First-principles data

compound & symmetry & functional & result \\
\hline
Zn$_{7}$RhLa$_{2}$ & No. 115 & DFT (r2SCAN) & unscreened plasma energy of free electrons 4.36 eV; least unscreened plasma energy over polarisations 3.31 eV; lowest plasmon 12.44 eV; plasmonic quality −ε1/ε2 at 633 nm 0.67; sunlight absorbed by an opaque piece 32 %; daylight through a 10 nm film 31 % \\
TlCuZrF7 & Cmcm & hybrid DFT (HSE06) & sizes of the largest moments within atomic spheres (Cu) 0.85 μB \\
MgGaAlO4 & P4122 & DFT (r2SCAN) & elastic constant (C11) 349 GPa; elastic constant (C12) 75.2 GPa; elastic constant (C13) 156 GPa; elastic constant (C33) 266 GPa; elastic constant (C44) 137 GPa; elastic constant (C66) 56.4 GPa \\
LaBa$_{3}$O$_{4}$ & No. 12 & DFT (r2SCAN) & bulk modulus 84 GPa \\
Sc2Fe2C3 & C2/m & DFT (r2SCAN) & largest spin moment within a sphere 1.52 μB \\
ZnCdSe2 & P4/mmm & DFT-PBEsol & lowest optical phonon at the zone centre (negative if imaginary) -41.74 cm⁻¹ \\
Bi$_{2}$GaLa & No. 191 & r2SCAN+rVV10 & interband ε2 (3 eV) 18; interband ε2 (5 eV) 8.5 \\
WO$_{3}$(001) with a ZrMo$_{2}$(100) overlayer & - & r2SCAN+rVV10 & shortest distance across 2.11 Å; interface dipole -2.40 eV \\